Q: What does DFT-r2SCAN give for monoclinic ordered Hg0.5Cd0.5O (space group No. 12) (remark: without LO-TO splitting)?
A: The highest Γ-point phonon frequency is 640 cm⁻¹.

Q: What does PBE+D3 give for scacchite (MnCl2) (space group No. 166) (remark: D3 may have made this false; in its own antiferromagnetic order)?
A: The magnetic moment is 0.00 Bohr magnetons per atom.

Task: estimate the r²SCAN with HSE06 band edges result for S on O's site in Bi2O3 (space group P21/c) (site 4e at 0.07 0.13 0.82) (remark: further charges may be stable).
Answer: trap depth E_c − E_t (3+/4+) 3.29 eV, trap level E_t − E_v (2+/3+) 0.81 eV, trap depth E_c − E_t (2+/3+) 2.53 eV, trap level E_t − E_v (0/2+) 0.89 eV and trap depth E_c − E_t (0/2+) 2.45 eV

Task: estimate the r²SCAN+rVV10 with HSE06 band edges result for a native germanium interstitial in rhombohedral MgGeTe2 (space group No. 166) (in the growth environment that most promotes this defect) (remark: further charges may be stable).
Answer: midgap formation energy 1.00 eV

Task: estimate the r²SCAN+rVV10 result for orthorhombic TiIr2O7 (space group No. 65).
Answer: volume 12.4 Å^3/atom

Task: estimate the HSE06+SOC result for rhombohedral KBiS2 (space group No. 166).
Answer: S (undoped, τ ∝ 1/DOS, 900 K) -804 μV K⁻¹

Task: estimate the DFT-r2SCAN result for Zr7Zn (space group P4/mmm).
Answer: unscreened intraband plasma energy 3.28 eV, minimum unscreened ħω_p over polarizations 2.96 eV, energy of the lowest plasmon mode 16.37 eV, quasi-static Q_LSPR (−ε_1/ε_2) at 633 nm 0.41, fraction of incident sunlight absorbed by an opaque specimen 35 % and T_vis of a 10 nm film 22 %

Q: What does r²SCAN+rVV10 give for silver at the gold position in hexagonal LaAuBi (space group No. 194) (1 of 12 replaced)?
A: The substitution energy is 0.43 eV.